With r2SCAN, we obtain for CuGa2N5Si2 in P1 a net magnetic moment of 0.00 μB/atom. Calculations on V5S8 (pentavanadium octasulfide) in C2/m with r2SCAN yield a net magnetic moment of 0.00 μB/atom. Calculations on Nb2TaTi in P4/mmm with r2SCAN yield a net magnetic moment of 0.00 μB/atom. Calculations on Sc3ON2 in Immm with r2SCAN yield a net magnetic moment of 0.00 μB/atom. Calculations on Al3B2Ru4 in P4/mmm with r2SCAN yield a net magnetic moment of 0.00 μB/atom. Calculations on GdMgRbTe3 in Cmcm with r2SCAN+rVV10 yield a net magnetic moment of 0.00 μB/atom. Calculations on melilite-type Al3GdO7Sr in Cmm2 with r2SCAN yield a net magnetic moment of 0.00 μB/atom. With r2SCAN+U, we obtain for O4ScV2 in I41/amd a net magnetic moment of 0.00 μB/atom. Calculations on AsCs5I3K in P21/c with r2SCAN+rVV10 yield a net magnetic moment of 0.00 μB/atom. With r2SCAN, we obtain for CaInVF6 in P312 (-2.25% uniaxial strain along [0001]) a net magnetic moment of 0.22 μB/atom. With r2SCAN+U, we obtain for AlBa2Co2F11 in P32 a net magnetic moment of 0.00 μB/atom. Calculations on titanite (calcium titanosilicate) in C2/c with PBE0 yield a net magnetic moment of 0.00 μB/atom.